First-principles data

- non-crystalline B$_{0.37}$Si$_{0.37}$Al$_{0.26}$O$_{1.69}$: r2SCAN+rVV10 (remark: a learned potential made the glass) volumetric mass density 2.190 g/cm3, elastic modulus 53.008 GPa, average cation coordination number 3.675, avg. bond length 1.586 Å, energy of formation from the elements -2.842 eV per atom
- Ca$_{2}$CuSe$_{3}$ (space group C2/m): DFT-r2SCAN ρ$_{calc}$ 4.38 g/cm3, E$_{compound}$ − E$_{competing}$ phases 126 meV/atom, crystal binding energy relative to isolated atoms 4.10 eV per atom
- RuWO5 (space group C2/m): r2SCAN+rVV10 ρ$_{calc}$ 6.12 g/cm3, E$_{compound}$ − E$_{competing}$ phases 347 meV/atom, crystal binding energy relative to isolated atoms 5.71 eV per atom, DOS at the Fermi level 0.08 per eV per atom
- K4(SeS)(CO3) (space group P3m1): DFT-r2SCAN ρ$_{calc}$ 2.32 g/cm3, E$_{compound}$ − E$_{competing}$ phases 25 meV/atom, crystal binding energy relative to isolated atoms 4.07 eV per atom
- non-crystalline Al$_{0.53}$Si$_{0.42}$Ti$_{0.05}$O$_{1.73}$: a learned potential volumetric mass density 2.563 g/cm3, atomic number density 75.060 atoms/nm³, average cation coordination number 4.210
- non-crystalline Ta$_{0.87}$La$_{0.07}$Hf$_{0.06}$O$_{2.4}$: r2SCAN+rVV10 (remark: a learned potential made the glass) density d 7.67 g/cm3
- AuPd (space group Fd-3m), (2+2) SL: DFT-r2SCAN ρ$_{calc}$ 15.37 g/cm3, mean NN distance 2.771 Å, unit-cell parameter a 6.400 Å, mean Au–neighbor distance (8 nearest neighbors) 2.771 Å, mean Pd–neighbor distance (8 nearest neighbors) 2.771 Å
- Ag$_{2}$CdGeO$_{3}$Se (space group Cm): DFT-r2SCAN ρ$_{calc}$ 6.478 g/cm3, mean NN distance 2.031 Å, unit-cell parameter a 7.232 Å, cell parameter along the b axis 6.944 Å, unit-cell edge length c 6.143 Å, lattice angle β of the conventional cell 118.7 deg
- Ba2Ni3 (space group P-3m1): r2SCAN+rVV10 ρ$_{calc}$ 5.50 g/cm3
- non-crystalline Ta$_{0.54}$Zr$_{0.39}$La$_{0.07}$O$_{2.23}$: r2SCAN+rVV10 (remark: a learned potential made the glass) volumetric mass density 6.921 g/cm3, elastic modulus 107.271 GPa, average cation coordination number 6.109, avg. bond length 2.082 Å, energy of formation from the elements -3.316 eV per atom
- Ba$_{2}$Ca$_{3}$Sr (space group Cmmm): DFT-r2SCAN ρ$_{calc}$ 2.53 g/cm3
- a-Mo$_{0.55}$B$_{0.17}$Ta$_{0.17}$Co$_{0.11}$: DFT-r2SCAN (remark: a learned potential made the glass) density d 10.8 g/cm3
- SrO (strontia) (space group P6$_{3}$/mmc): DFT-r2SCAN ρ$_{calc}$ 5.03 g/cm3, crystal binding energy relative to isolated atoms 5.26 eV per atom; vs measured: SrO (Fm-3m): cohesive energy 240 kcal/mol; SrO (rock salt, Fm-3m): density 5.009 g/cm³ (polycrystal)
- MoTaTi (space group I4mm): DFT-r2SCAN ρ$_{calc}$ 10.75 g/cm3, E$_{compound}$ − E$_{competing}$ phases 65 meV/atom, crystal binding energy relative to isolated atoms 6.16 eV per atom, DOS at the Fermi level 1.36 per eV per atom
- amorphous Si49Al25B14Ti12 oxide: r2SCAN+rVV10 (remark: a learned potential made the glass) volumetric mass density 2.526 g/cm3, elastic modulus 67.953 GPa, average cation coordination number 4.005, avg. bond length 1.666 Å, energy of formation from the elements -2.979 eV per atom
- non-crystalline Se$_{0.66}$Ge$_{0.22}$S$_{0.07}$Te$_{0.05}$: r2SCAN+rVV10 (remark: a learned potential made the glass) density d 4.13 g/cm3
- LaMg$_{2}$S$_{3}$ (space group P-3m1): DFT-r2SCAN ρ$_{calc}$ 3.875 g/cm3, mean NN distance 2.676 Å, unit-cell parameter a 3.792 Å, unit-cell edge length c 9.762 Å, mean bond length between the Mg site and its 6 nearest neighbours 2.632 Å
- BaMgTe$_{4}$Ti (space group I-4): DFT-r2SCAN ρ$_{calc}$ 4.52 g/cm3, E$_{compound}$ − E$_{competing}$ phases 127 meV/atom, crystal binding energy relative to isolated atoms 3.64 eV per atom
- Al$_{7}$Mn$_{3}$SnTe$_{16}$Tl (space group P1): DFT-HSE06 ρ$_{calc}$ 4.82 g/cm3, E$_{compound}$ − E$_{competing}$ phases 66 meV/atom
- B$_{2}$PS (space group P-3m1): r2SCAN+rVV10 ρ$_{calc}$ 2.76 g/cm3, crystal binding energy relative to isolated atoms 5.23 eV per atom, DOS at the Fermi level 0.067 per eV per atom
- AlCuNbRu (space group F-43m): DFT-r2SCAN ρ$_{calc}$ 8.193 g/cm3, mean NN distance 2.656 Å, unit-cell parameter a 6.133 Å, mean bond length between the Cu site and its 12 nearest neighbours 2.792 Å
- CaMnO$_{6}$SeSr (space group I-4): DFT-r2SCAN (remark: not the ground state) ρ$_{calc}$ 5.180 g/cm3, mean NN distance 2.042 Å, unit-cell parameter a 5.412 Å, unit-cell edge length c 7.827 Å, mean Sr–neighbor distance (12 nearest neighbors) 2.738 Å, mean Ca–neighbor distance (12 nearest neighbors) 2.732 Å
- non-crystalline Se$_{0.5}$Ge$_{0.31}$As$_{0.19}$: r2SCAN+rVV10 (remark: a learned potential made the glass) volumetric mass density 4.528 g/cm3, elastic modulus 23.718 GPa, ⟨CN⟩ 2.793, avg. bond length 2.425 Å, energy of formation from the elements -0.110 eV per atom
- HfO$_{24}$Sr$_{8}$Zr$_{7}$ (space group P-1): r2SCAN0 ρ$_{calc}$ 5.78 g/cm3, E$_{compound}$ − E$_{competing}$ phases 0 meV/atom
- BaHIS (space group P6$_{3}$mc): r2SCAN+rVV10 ρ$_{calc}$ 3.73 g/cm3, E$_{compound}$ − E$_{competing}$ phases 76 meV/atom, crystal binding energy relative to isolated atoms 3.75 eV per atom
- amorphous Al52Si24Ta24 oxide: a learned potential volumetric mass density 3.972 g/cm3, atomic number density 72.795 atoms/nm³, average cation coordination number 4.503
- Cu$_{3}$Mo$_{2}$O$_{9}$ (space group P-1): r2SCAN+U ρ$_{calc}$ 4.66 g/cm3, E$_{compound}$ − E$_{competing}$ phases 5 meV/atom
- MoPt3Al2 (space group P4/mmm): DFT-r2SCAN ρ$_{calc}$ 13.96 g/cm3, mean NN distance 2.666 Å, unit-cell parameter a 2.791 Å, unit-cell edge length c 11.22 Å, mean bond length between the Pt site and its 8 nearest neighbours 2.704 Å
- wurtzite-derived cadmium germanium nitride: DFT-r2SCAN ρ$_{calc}$ 6.74 g/cm3, E$_{compound}$ − E$_{competing}$ phases -7 meV/atom, crystal binding energy relative to isolated atoms 3.74 eV per atom
- O$_{4}$SnTe (space group C2): r2SCAN+rVV10 ρ$_{calc}$ 6.51 g/cm3, E$_{compound}$ − E$_{competing}$ phases 27 meV/atom, crystal binding energy relative to isolated atoms 4.41 eV per atom
- CSTi$_{2}$ MAX phase: DFT-r2SCAN ρ$_{calc}$ 4.646 g/cm3, mean NN distance 2.247 Å, unit-cell parameter a 3.205 Å, unit-cell edge length c 11.24 Å, mean bond length between the Ti site and its 3 nearest neighbours 2.160 Å; vs measured: density 4.6 g/cm³ (211 MAX phase), a = 3.21, c = 11.22 Å (MAX phase)
- non-crystalline Te$_{0.79}$Ga$_{0.21}$: r2SCAN+rVV10 (remark: a learned potential made the glass) density d 5.51 g/cm3